Computed values

Ag3Mn3VSe8 (space group R-3m)
functional: r2SCAN
magnetic moment: 0.9 Bohr magnetons per atom

CrNi2Ir (space group P42/mmc)
functional: r2SCAN
magnetic moment: 0.0 Bohr magnetons per atom

Ag3PtCl8 (space group C222)
functional: r2SCAN+rVV10
magnetic moment: 0.0 Bohr magnetons per atom

Y3GaN2 (space group P63/mmc)
functional: r2SCAN
magnetic moment: 0.0 Bohr magnetons per atom

Ba3MoOSe4 (space group P4/mmm)
functional: r2SCAN
magnetic moment: 0.0 Bohr magnetons per atom

Mn2FeS3 (space group I4/mmm)
functional: r2SCAN
magnetic moment: 0.0 Bohr magnetons per atom

NdSc7Hf8N16 (space group R-3m)
functional: r2SCAN
remark: 4f moments left out
magnetic moment: 0.0 Bohr magnetons per atom

Fe6Co2PtNi (space group P4mm)
functional: PBEsol+SOC
magnetic moment: 2.0 Bohr magnetons per atom

PbMnPuO6 (space group P-31c)
functional: r2SCAN
magnetic moment: 0.6 Bohr magnetons per atom

KLu2FeO6 (space group R-3)
functional: r2SCAN+rVV10
magnetic moment: 0.3 Bohr magnetons per atom

Fe2RhPt8 (space group C2/m)
functional: r2SCAN
magnetic moment: 0.9 Bohr magnetons per atom

yttrium mononitride (space group P63/mmc)
functional: r2SCAN+rVV10
magnetic moment: 0.0 Bohr magnetons per atom

nickel (space group Fm-3m)
functional: r2SCAN
magnetic moment: 0.7 Bohr magnetons per atom
measured: saturation moment per atom 0.6 μB (bulk)

Mg3Si2Te6 (space group P-31c)
functional: r2SCAN+rVV10
magnetic moment: 0.0 Bohr magnetons per atom

Rb2NiHCl6 (space group C2/m)
functional: r2SCAN+U+rVV10
magnetic moment: 0.0 Bohr magnetons per atom

WMnIr2 (space group I4/mmm)
functional: r2SCAN
magnetic moment: 0.0 Bohr magnetons per atom

Zr6In2C (space group Fm-3m)
functional: r2SCAN
magnetic moment: 0.3 Bohr magnetons per atom

CsLuZnS3 (space group Cmcm)
functional: r2SCAN+rVV10
magnetic moment: 0.0 Bohr magnetons per atom

MgZrN2 (space group R-3m)
functional: r2SCAN
magnetic moment: 0.0 Bohr magnetons per atom

MnPtNi4 (space group Cmmm), uniaxial [100] strain of +1.5%
functional: PBEsol
magnetic moment: 1.0 Bohr magnetons per atom

MnZnMo2O8 (space group P2), (1,1) superlattice
functional: HSE06
magnetic moment: 0.4 Bohr magnetons per atom

Ti2TaAu2B4 (space group P21/m)
functional: r2SCAN
magnetic moment: 0.0 Bohr magnetons per atom

MnCoGe(10-10) surface (space group P-62m), 21.0 Å thick layer
functional: PBEsol
magnetic moment: 1.3 Bohr magnetons per atom

CrFePt2 (space group C2/m)
functional: TM
remark: doubtful
magnetic moment: 0.6 Bohr magnetons per atom